DFT results

Within rVV10, monoclinic AsIn<sub>6</sub>P<sub>4</sub>Sb (space group Cm) is found to have a calculated energy band gap of 0.0 eV.
An interstitial phosphorus atom (P<sub>i</sub>) in Ruddlesden-Popper Ba<sub>2</sub>O<sub>4</sub>Zr (space group I4/mmm) was studied in r2SCAN meta-GGA, where its ΔM<sub>tot</sub> of the cell on adding one P atom equals 1 μB.
Sc4MoAl3 (space group I4/mmm) was studied in r2SCAN meta-GGA, where its ε<sub>2</sub>^inter(3 eV) equals 24 and its ε<sub>2</sub>^inter(5 eV) equals 8.3.
trigonal CaMg<sub>2</sub>N<sub>2</sub> (calcium magnesium nitride) (space group P-3m1) (temp. 300 K) was studied in r2SCAN meta-GGA, where its cubic force at classical thermal amplitudes (% of harmonic) equals 15, its four-phonon scattering as a percentage of all scattering of heat-carrying phonons equals 7 and its coherences' conductivity κ<sub>C</sub> as a percentage of total lattice thermal conductivity equals 2.
A (110)-oriented surface of monoclinic CNbTa<sub>3</sub> (space group C2/m) (9.4-Å-thick slab) was studied in r2SCAN meta-GGA, where its E<sub>vac</sub> − E<sub>F</sub> equals 3.5 eV.
Within r2SCAN meta-GGA, tetragonal AgCa<sub>2</sub>Ir<sub>3</sub>Sn<sub>4</sub> (space group P-4m2) is found to have a d<sub>NN</sub>(Ir–Sn) of 2.59 angstrom, a d<sub>NN</sub>(Ag–Sn) of 2.69 angstrom and a d<sub>NN</sub>(Ca–Ir) of 3.41 angstrom.
Within AK13, MgSnN2 (space group Cm) is found to have an electron band mass of 0.23 mₑ.
monoclinic B<sub>2</sub>O<sub>9</sub>S<sub>2</sub> (space group C2) (temp. 300 K) was studied in r²SCAN+rVV10, where its lattice thermal conductivity along the a axis equals 17 W m⁻¹ K⁻¹, its phonon thermal conductivity along b equals 16 W m⁻¹ K⁻¹ and its lattice part of the thermal conductivity along c equals 2.8 W m⁻¹ K⁻¹.